{"compound": "ScPdPt", "space_group": "P63/mmc", "method": "DFT-r2SCAN", "interband ε2 (3 eV)": 19, "interband ε2 (5 eV)": 11}
{"compound": "Sc4RuIr3", "space_group": "I4/mmm", "method": "DFT-r2SCAN", "plasma frequency [eV]": 5.28, "rms Fermi velocity [×10⁵ m/s]": 7.91, "resistivity times mean free path [×10⁻¹⁶ Ω m²]": 14.6, "lowest plasma frequency [eV]": 5.18, "highest plasma frequency [eV]": 5.33, "resistivity times mean free path along best axis [×10⁻¹⁶ Ω m²]": 14.0}
{"compound": "GeLiNaO6Te", "space_group": "No. 146", "system": "+2% biaxial strain parallel to (0001)", "method": "evGW0@r²SCAN", "calculated band gap [eV]": 6.1}
{"compound": "Y2Ru3Al", "space_group": "P63/mmc", "method": "DFT-r2SCAN", "formation energy [eV per atom]": -0.5}